First-principles data

Zr2AsTe (space group P6_3/mmc) by r²SCAN → color coordinate L* 69, CIELAB red-green coordinate a* 4, CIE b* 3, CIELAB chroma C* 5
LaAu3Ga7 (space group R-3c) by r²SCAN → color coordinate L* 85, CIELAB red-green coordinate a* 0.00, CIE b* 1, CIELAB chroma C* 1